Calculated properties

DFT (r2SCAN) predicts that Ga4MnZnS8 in No. 81 has a Mn quadrupolar coupling magnitude of 9.90 MHz and a highest pure quadrupole resonance frequency of manganese of 2.97 MHz.

DFT (r2SCAN) predicts that Pt2IrBa8 in No. 12 has an interstitial electron count per f.u. of 0.31.

r2SCAN+rVV10 shifted to the HSE06 gap gives S2ICl in P-1 a calculated absorption edge offset above E_g of 0.20 eV, a direct-transition absorption onset at α = 10 × 10⁴ cm⁻¹ of 2.90 eV, a coefficient of direct absorption for 589 nm light of 0.00 per μm and an ideal solar conversion efficiency of a 0.5 micron thick PV cell without phonon-assisted absorption of 16.2 %.

DFT-PBEsol predicts that AgNa2Cl3 in No. 71 ((001)-plane biaxial strain: +2%) has an atomic volume of 21.7 A^3/atom.

DFT (r2SCAN) gives AuPt5La6 in No. 12 a position of the reflectivity dip of 480 nm and a reflectivity at the dip wavelength of 9 %.

r2SCAN+U predicts that a (10-1) slab of BaMn2O9P2 in No. 5 (O-terminated, with O and O beneath) has a γ_surf of 0.47 J/m^2.

r2SCAN+rVV10 predicts that C8H12N2O2 in No. 14 has an energy offset between the first and second valence bands of 0.00 eV.

DFT (r2SCAN) gives Fe3Ge in No. 225 (+2.4% strain along [111], no Poisson relaxation) a wavenumber of the lowest-lying optical phonon at the Brillouin zone centre (negative if imaginary) of 169.9 cm⁻¹.

DFT (r2SCAN) predicts that Ti3GaO8 in No. 71 has an atomic volume of 10.4 A^3/atom.

r2SCAN+rVV10 predicts that Li3TlPa2Se6 in C2/m has a heat of formation of -1.35 eV per atom.

r2SCAN+rVV10 predicts that the TiN(100)/1L-phosphorene junction has an unrelaxed interfacial cleavage energy of 0.971 J/m^2, an interlayer spacing at the contact of 2.89 angstrom, a work function Φ of the contact of 2.85 eV and a vacuum level with the sheet relative to that without it of 1.40 eV.

DFT (r2SCAN) gives PuPa2Ca3N6 in No. 12 a heat of formation of -1.62 eV per atom.